Computed values

Within r2SCAN with HSE06 band edges, a Mo$_{\mathrm{V}}$ center in monoclinic O11 Se2 V2 [#15] is found to have an emission width at 300 K (hole capture at charge 0) of 0.57 eV.